First-principles data

With r2SCAN+rVV10, we obtain for InGe2P (space group #8) a frequency of the softest optical mode at the Brillouin-zone center of 57 cm⁻¹, a highest Γ-point phonon frequency including LO–TO splitting of 378 cm⁻¹ and a dielectric factor 1/ε∞ − 1/ε0 in the Fröhlich coupling of 0.0088.

Calculations on NaHg8 (space group #191) with r2SCAN yield a frequency of the softest optical mode at the Brillouin-zone center of -9 cm⁻¹ and a highest Γ-point phonon frequency without LO–TO splitting of 98 cm⁻¹.

With r2SCAN+rVV10, we obtain for Na2HgI4 (space group #121) a frequency of the softest optical mode at the Brillouin-zone center of 26 cm⁻¹ and a highest Γ-point phonon frequency including LO–TO splitting of 185 cm⁻¹.